DFT results

Sc2Ta2W3Re2 (space group P-3m1); r²SCAN+rVV10; cell volume V (18 atoms) 318.2 Å³
IrCo (space group R-3m); MACE-MPA-0 (machine-learned potential); unit cell volume (hexagonal axes) 77.93 Å³; number of formula units Z 3; volume per atom 12.99 Å³